Calculated properties

Calculations on tetragonal RhPa2C2 in I4/mmm with r²SCAN yield an absorption of a small sphere in water (400 to 700 nm) of 10 μm²/μm³ and an absorption of a small sphere in water (700 to 1350 nm) of 5.3 μm²/μm³.
With r²SCAN, we obtain for hexagonal Ir6VNb in P-6m2 a nearest neighbours (Ir–Ir) of 2.69 Å, a nearest neighbours (V–Ir) of 2.70 Å and a nearest neighbours (Nb–Ir) of 2.72 Å.
Calculations on orthorhombic TiGaF7 in Imma with r²SCAN yield a net moment of 0.00 μB/atom.
With GGA-PBEsol, we obtain for HfZrTaNbSn2 in Ama2 an energy of formation of -0.37 eV/atom.
With r2SCAN with HSE06 band edges, we obtain for tetragonal ZnLa2BaS5 in I4/mcm a p type limit above valence band of 0.37 eV and a n type limit below conduction band of -0.05 eV.
Calculations on Ca7Co4Sn13 in P4/m with r²SCAN yield a volume of 23.9 Å³/atom.
With r2SCAN with HSE06 band edges, we obtain for Ga on Lu's site in Lu3Ga5O12 in Ia-3d (in the growth that favours it most) (remark: further charges may be stable) a formation energy with Fermi level in mid gap of 1.75 eV.
Calculations on magnesium substituting for samarium in SmLi<sub>3</sub>Sb<sub>2</sub> in P-3m1, trigonal with HSE (remark: 4f levels left out) yield a transition level above valence band (0/-1) of 0.00 eV and a transition level below conduction band (0/-1) of 0.07 eV.
With r²SCAN, we obtain for tetragonal strontium carbide in I4/mmm (remark: elastically unstable) an elastic constant (C11) of 89.2 GPa, an elastic constant (C12) of 30.8 GPa, an elastic constant (C13) of 16.0 GPa, an elastic constant (C33) of 184 GPa, an elastic constant (C44) of -1.1 GPa and an elastic constant (C66) of 40.6 GPa.
With r²SCAN, we obtain for tetragonal Pt12Mn3Ti in P4/mmm an electrons per atom (filled shells, Ti 3d) of 2.8, a band centre from the Fermi level (filled shells, Ti 3d) of -3.08 eV, an electrons per atom (filled shells, Mn 3d) of 5.5, a band centre from the Fermi level (filled shells, Mn 3d) of -2.90 eV, an electrons per atom (filled shells, Pt 5d) of 9.0 and a band centre from the Fermi level (filled shells, Pt 5d) of -3.56 eV.
With HSE, we obtain for wurtzite beryllium telluride in P63mc ((0001) biaxial strain, ε = +2.4%) a theoretical band gap of 2.92 eV. In experiments on unstrained BeTe (F-43m), the band gap is 2.8 eV (indirect).
With r²SCAN, we obtain for trigonal FrNO2 in P3121 a hole mass (in the ab plane) of 5.6 m_e and a hole mass (along c) of 4.5 m_e.
Calculations on hexagonal LaGa2(0001) grown on hexagonal MoTe2(0001) with r2SCAN+rVV10 yield a shortest distance across of 3.23 Å and an interface dipole of -1.24 eV.
Calculations on trigonal PtSnS2Te2 in P3m1 ((0001) biaxial strain, ε = -1%) with r2SCAN+D3(BJ) yield a density of states within about 0.2 eV of the Fermi level of 0.225 states/eV per atom, an energy relative to the unstrained cell of 1.877 meV/atom and a mean in-plane stress, positive in tension of -1.240 GPa.
With r²SCAN, we obtain for orthorhombic Pd6Gd3Sb5 in Pmmn an electrons per atom (filled shells, Gd 5d) of 2.1, a band centre from the Fermi level (filled shells, Gd 5d) of -2.59 eV, an electrons per atom (filled shells, Gd 4f) of 7.1, a band centre from the Fermi level (filled shells, Gd 4f) of -5.85 eV, an electrons per atom (filled shells, Pd 4d) of 9.4 and a band centre from the Fermi level (filled shells, Pd 4d) of -3.31 eV.
Calculations on hexagonal TaCsS3 in P63/mmc with r2SCAN with spin-orbit coupling yield an inversion energy by r2SCAN (negative if inverted) of 0.07 eV.
With r²SCAN, we obtain for Cs2AlTe3O12 in R-3m a Curie temperature of 68 K, a mean field temperature of 104 K, a Curie Weiss temperature of 104 K and a magnon bandwidth of 463 meV.
With r²SCAN, we obtain for hexagonal Sn3ZnLa5 in P63/mcm a nearest neighbours (La–Zn) of 3.19 Å, a nearest neighbours (La–Sn) of 3.28 Å and a nearest neighbours (La–La) of 3.45 Å.
Calculations on pyrite-type germanium dioxide with DD-RSH-CAM with spin-orbit coupling yield a theoretical band gap of 3.87 eV. Experiment gives GeO2 (rutile, P42/mnm) a band gap of 4.68 eV.
With r²SCAN, we obtain for monoclinic K4FrF5 in C2/m a vibrational free energy (50 K) of 26 meV/atom, a vibrational free energy (100 K) of 21 meV/atom, a vibrational free energy (200 K) of -1 meV/atom, a vibrational free energy (298 K) of -34 meV/atom, a vibrational free energy (600 K) of -180 meV/atom and a vibrational free energy (1000 K) of -433 meV/atom.
Calculations on tetragonal AlSr3SbO7 in I4mm with r²SCAN yield a r2SCAN gap without the coupling of 1.90 eV.
Calculations on trigonal CaMnS2O8 in P-3m1 with HSE yield a sizes of the largest moments within atomic spheres (Mn) of 4.30 μB.
Calculations on tetragonal AlGaPd2Sr in P4/nmm with r²SCAN yield a reflectance (450 nm) of 58 %, a reflectance (550 nm) of 70 %, a reflectance (633 nm) of 74 % and a reflectance (650 nm) of 74 %.
With r2SCAN+U, we obtain for trigonal CrScCu2O4 in P-3m1 (T/K = 300) a cubic forces at classical thermal displacements percent of harmonic of 17, a four phonon percent of heat carrying phonons scattering of 13 and a tunnelling percent of conductivity of 1.